DFT results

[r2SCAN+U] monoclinic gallium vanadate (No. 12): unit-cell volume (48 atoms) = 562.6 Å³
[MACE-MPA-0 (machine-learned potential)] monoclinic CaSrLi8B4O12 (No. 10): unit-cell volume = 278.2 Å³, number of atoms in the cell = 26
[MACE-MPA-0 (machine-learned potential)] cubic PdPtSi (No. 216): unit-cell volume (12 atoms) = 187.6 Å³
[MACE-MPA-0 (machine-learned potential)] PdAu6CuIn2 (P3m1): unit-cell volume (Z = 1) = 203.6 Å³